Q: What does BLYP give for HgAl4As4Se in R3m?
A: The directional harmonic mean hole mass ⟨1/mh*⟩⁻¹ is 0.298 m0.

Q: What does HSE06 give for BaSrSn₂S₄ in #10 (remark: doubtful)?
A: The directional harmonic mean hole mass ⟨1/mh*⟩⁻¹ is 0.504 m0.

Task: estimate the r²SCAN+D3(BJ) result for InGa₇Se₅S₃ in #156 (at a pressure of 3 GPa).
Answer: directional harmonic mean hole mass ⟨1/mh*⟩⁻¹ 0.319 m0

Q: What does r²SCAN give for SnPb₂STe₂ in #12 (C2/m configuration) (remark: doubtful: the gap is so narrow that the bands may be inverted)?
A: The directional harmonic mean hole mass ⟨1/mh*⟩⁻¹ is 0.093 m0.

Task: estimate the PBEsol result for K2TaNbO6 in R3m (1 + 1 superlattice) (remark: doubtful).
Answer: directional harmonic mean hole mass ⟨1/mh*⟩⁻¹ 1.453 m0

Task: estimate the PBEsol result for Cs₂YbBrCl₃ in #65 (remark: doubtful).
Answer: directional harmonic mean hole mass ⟨1/mh*⟩⁻¹ 2.817 m0

Q: What does mBJ give for Rb₂MgSiSe₄ in #121?
A: The directional harmonic mean hole mass ⟨1/mh*⟩⁻¹ is 1.786 m0.

Task: estimate the r²SCAN+D4 result for Mg₃BeS₄ in #166 (remark: doubtful).
Answer: directional harmonic mean hole mass ⟨1/mh*⟩⁻¹ 0.663 m0

Task: estimate the r²SCAN+D3(BJ) result for Ca₄BiTeSBr in #119 (remark: doubtful).
Answer: directional harmonic mean hole mass ⟨1/mh*⟩⁻¹ 0.712 m0

Task: estimate the LDA result for C12H24N2S2 in P-1 (at 1.5 GPa).
Answer: directional harmonic mean hole mass ⟨1/mh*⟩⁻¹ 6.687 m0

Task: estimate the r²SCAN result for KLi₂LaBi₂ in #164.
Answer: directional harmonic mean hole mass ⟨1/mh*⟩⁻¹ 0.253 m0, Hill-averaged shear modulus GH 20.46 GPa, Young's modulus (Voigt–Reuss–Hill average) 47.66 GPa, C11 67.89 GPa and C12 7.32 GPa

Task: estimate the HLE16 result for NaTlCdSe₂ in #12.
Answer: directional harmonic mean hole mass ⟨1/mh*⟩⁻¹ 0.717 m0

Task: estimate the vdW-DF result for Sr₃Ca₃GeO₈ in #12 (remark: doubtful).
Answer: directional harmonic mean hole mass ⟨1/mh*⟩⁻¹ 1.183 m0

Task: estimate the r²SCAN result for AlSc₂In₂N₅ in #44.
Answer: directional harmonic mean hole mass ⟨1/mh*⟩⁻¹ 0.489 m0

Q: What does AM05+SOC give for SnC₇ in #215?
A: The directional harmonic mean hole mass ⟨1/mh*⟩⁻¹ is 0.373 m0 and the alloy formation energy referenced to the Fd3̄m phases of carbon and tin is 1332 meV atom⁻¹.

Task: estimate the PBEsol result for MgBe₃Ge₄P₈ in #5 (-2.25% (001) biaxial strain).
Answer: directional harmonic mean hole mass ⟨1/mh*⟩⁻¹ 0.312 m0 and average in-plane stress (tensile positive) -4.198 GPa

Q: What does r²SCAN give for SnSc₂Se₂Te₂ in #44?
A: The directional harmonic mean hole mass ⟨1/mh*⟩⁻¹ is 0.206 m0.

Q: What does mBJ give for ordered Ge₀.₂Si₀.₈C in #82?
A: The directional harmonic mean hole mass ⟨1/mh*⟩⁻¹ is 0.492 m0.

Task: estimate the PBEsol result for La₃CuO₆ in #10.
Answer: directional harmonic mean hole mass ⟨1/mh*⟩⁻¹ 2.383 m0, Hill-averaged shear modulus GH 54.57 GPa, Young's modulus (Voigt–Reuss–Hill average) 143.7 GPa, νH 0.316, polycrystalline P-wave velocity 5.543 km s⁻¹ and S-wave velocity of the polycrystalline material 2.874 km s⁻¹

Q: What does r²SCAN+D3(BJ) give for C₁₂Cl₈N₄O₂ in #12?
A: The directional harmonic mean hole mass ⟨1/mh*⟩⁻¹ is 1.985 m0.

Q: What does r²SCAN give for Ba₄BiAs₃O₁₀ in #1?
A: The directional harmonic mean hole mass ⟨1/mh*⟩⁻¹ is 3.357 m0, the Hill-averaged shear modulus GH is 19.48 GPa, the Young's modulus (Voigt–Reuss–Hill average) is 51.15 GPa, the νH is 0.313 and the polycrystalline P-wave velocity is 3.471 km s⁻¹.

Q: What does MS0 give for HfTiN₂O in #107 (remark: doubtful)?
A: The directional harmonic mean hole mass ⟨1/mh*⟩⁻¹ is 0.544 m0.

Q: What does SCAN+rVV10 give for Sc2AlGaN4 in Pm (at 20 GPa)?
A: The directional harmonic mean hole mass ⟨1/mh*⟩⁻¹ is 0.443 m0.

Q: What does vdW-DF3-opt1 give for HfZr3S8 in R-3m?
A: The directional harmonic mean hole mass ⟨1/mh*⟩⁻¹ is 0.364 m0.